r2SCAN+rVV10 gives BaCuBi (P63/mmc) an imaginary dielectric function ε2 (interband only) at 3 eV of 8.6 and an imaginary dielectric function ε2 (interband only) at 5 eV of 8.2.
r2SCAN predicts that Ca6MgZn (I4/mmm) has an imaginary dielectric function ε2 (interband only) at 0.5 eV of 46, an imaginary dielectric function ε2 (interband only) at 0.75 eV of 24, an imaginary dielectric function ε2 (interband only) at 1 eV of 21, an imaginary dielectric function ε2 (interband only) at 1.25 eV of 15, an imaginary dielectric function ε2 (interband only) at 1.5 eV of 7.8 and an imaginary dielectric function ε2 (interband only) at 2 eV of 4.0.